crystal	space group	theory	remark	result
Bi2Ge2Se5	P-3m1	r2SCAN+rVV10	-	volume of the conventional unit cell 233.0 Å³; number of atoms in the cell 9
B1 InN	-	rVV10	-	volume of the conventional unit cell 107.1 Å³; number of formula units Z 4
ZrHf5C2N4	C2/m, monoclinic	PET-MAD-S 1.6 (machine-learned potential)	-	conventional cell volume 289.1 Å³; number of formula units Z 2
AgAlS2	Fdd2	DFT-PBEsol	doubtful: it relaxed to a cell whose proportions differ from the given one's by over 8%	unit cell volume (32 atoms) 661.6 Å³; volume per atom 20.67 Å³
Cu2ZnIn2Se4S	Cm, monoclinic	DFT (r2SCAN)	-	unit cell volume (Z = 2) 469.8 Å³
Ta2TiC3	I4/mmm, tetragonal	DFT-PBE	-	conventional cell volume (Z = 2) 131.0 Å³
BaGa2O4	Pna21, orthorhombic	r2SCANh	-	unit-cell volume (Z = 8) 860.7 Å³
NbSe2	P63/mmc, hexagonal	r2SCAN+rVV10	-	unit cell volume 264.4 Å³; number of formula units Z 4
ordered In0.75Ga0.25As0.5P0.5	R3m, rhombohedral	DFT-PBE	-	cell volume V (hexagonal axes) 638.1 Å³; number of atoms in the cell 24
Ga2PN	P-4m2	DFT-PBE	-	unit cell volume (4 atoms) 63.86 Å³; volume per atom 15.97 Å³
Sm2CoSn3	P6/mmm	DFT-PBE	-	unit cell volume 301.9 Å³; number of atoms in the cell 12
CdGa3	Cmmm	DFT-PBEsol	doubtful: it relaxed to a cell whose proportions differ from the given one's by over 8%	volume of the unit cell 149.9 Å³; number of formula units Z 2